Simulation summary

r2SCAN gives Zn3Au2Y2 (C2/m, No. 12) (remark: metallic, and in good metals electrons carry most of the heat) a K/μ of 2.80, a longitudinal elastic wave velocity (v_l) of 3.87 km/s, a speed of sound (transverse waves) of 1.90 km/s, a Debye-averaged speed of sound of 2.14 km/s, a Debye characteristic temperature of 236 K and a glass limit of κ_lat of 0.59 W/m·K.

r2SCAN+rVV10 gives amorphous Si0.507B0.493:H (25 at.% H, ρ = 2.259 g/cm³) (remark: a learned potential made the glass) a harmonic lattice specific heat C_V at 500 K of 1.22 J/g·K and a harmonic lattice specific heat C_V at 600 K of 1.31 J/g·K.

r2SCAN+rVV10 predicts that Sr2SiSe2S2 (P21/m, No. 11) has a mean onsite force constant of the strontium atoms of 64 N/m, a mean onsite force constant of the silicon atoms of 291 N/m, a mean onsite force constant of the selenium atoms of 102 N/m and a mean onsite force constant of the sulfur atoms of 144 N/m.

r2SCAN+rVV10 predicts that half-Heusler PtTiGe (F-43m, No. 216) has a shear modulus G of 68 GPa and a tensile modulus of 181 GPa.

PBEsol predicts that BaSc5Ru4 (P4/nmm) has a surface energy of the most stable facet and termination of 0.33 J m-2 and an electron work function for the energetically most favorable surface orientation and termination of 2.46 eV.

r2SCAN+rVV10 gives BiIn2As (P-4m2, No. 115) a surface energy weighted by Wulff facet area fractions of 0.496 J m-2, a fractional area of the dominant set of symmetry-equivalent faces on the Wulff polyhedron of 63 %, a flatness of the equilibrium crystal habit of 1, an elongation of the Wulff shape of 1.01, a sphericity (Wulff construction) of 0.93 and an energy of formation for a particle 5 nanometres in size of -0.024 eV atom⁻¹.

r2SCAN gives Co6Hf3P5 (Pmmn, No. 59) an enthalpy of formation of -0.89 eV atom⁻¹.

r2SCAN predicts that AlSb(001) covered by Nb2Se has an interfacial energy per unit area (γ_int) of 0.52 J m-2.

r2SCAN gives IrSi3As2 (P1, No. 1) a number of 4p electrons per arsenic atom in filled states of 3.5 and an occupied As 4p band centre relative to the VBM of -3.55 eV.

r2SCAN+rVV10 gives pentaborane(11) (P21/c, No. 14) a hole eff. mass (2° from a) of 2.2 m₀, an effective mass of holes in the b direction of 3.2 m₀ and a hole effective mass m_h* at 2° from the (001) normal of 8.7 m₀.

r2SCAN predicts that monoclinic lithium metavanadate (C2/c, No. 15) has a pressure coefficient of the band gap dE_g/dP of 9.4 meV/GPa, a computed volumetric deformation potential of the energy gap of -0.44 eV, a computed direct-gap volume deformation potential a_V of -0.01 eV and a B of 47.0 GPa.

r2SCAN gives LaAsO (P21/m, No. 11) a mean atomic volume of 20.7 Å^3/atom.